Task: estimate the r2SCAN+rVV10 result for LiAsF6·3H2O [P63mc].
Answer: percent change in lattice parameter a per 1% change in volume 0.21 and percent expansion of the c axis for 1% volume expansion 0.57

Q: What does r2SCAN give for GaZnIrCa [#38]?
A: The volume per atom is 19.1 Å³ per atom.

Q: What does r2SCAN+U give for cobalt silicofluoride (CoSiF$_6$) [#148]?
A: The incompressibility is 38 GPa.

Q: What does r2SCAN give for S5 Sm2 Sn1 [Pbam, No. 55]?
A: The average energy of the polar longitudinal-optic modes is 33 meV.

Task: estimate the r2SCAN with HSE06 band edges result for interstitial S in Sc2O2S [P63/mmc].
Answer: charge-state transition level (2+/+) referenced to the VBM 0.52 eV, charge-state transition level (2+/+) under the CBM 2.66 eV, charge-state transition level (+/0) referenced to the VBM 0.72 eV and charge-state transition level (+/0) under the CBM 2.46 eV

Q: What does HSE06+D3 give for PtTi$_3$S$_8$ [#166] (under biaxial strain of +3% in the (0001) plane)?
A: The calculated energy band gap is 1.10 eV.

Q: What does HSE06 give for a (110)-oriented film of AuSc (thickness: approx. 14 Å)?
A: The calculated energy band gap is 0.00 eV.

Task: estimate the HSE06 result for Ti$_5$HfC$_6$ [#12].
Answer: calculated energy band gap 0.00 eV

Q: What does r2SCAN give for the (110) surface of LaBaN$_4$ [#5]?
A: The surface energy σ is 0.78 J m-2.

Q: What does r2SCAN give for Ag$_2$AsS$_2$ [#12]?
A: The average QTAIM atomic volume of Ag is 21.3 Å^3, the average QTAIM atomic volume of As is 20.7 Å^3 and the average QTAIM atomic volume of S is 25.3 Å^3.

Q: What does HSE06 give for CdZn6S7 [R3m]?
A: The calculated energy band gap is 2.76 eV.

Task: estimate the r2SCAN result for PbSi$_3$CGe$_3$ [#25] (under biaxial strain of +3.6% in the (100) plane).
Answer: softest optical mode frequency at q = 0 (negative if unstable) 78.20 cm-1